Simulation summary

Q: What does full matrix elements in PBEsol, on HSE06's bands give for hexagonal InTe (indium monotelluride) (space group P6_3/mmc) (carriers: holes)?
A: The hole mobility calculated with full matrix elements is 190 cm²/Vs.

Q: What does full matrix elements in PBEsol, on HSE06's bands give for 1T-germanium diiodide?
A: The hole mobility calculated with full matrix elements is 11 cm²/Vs.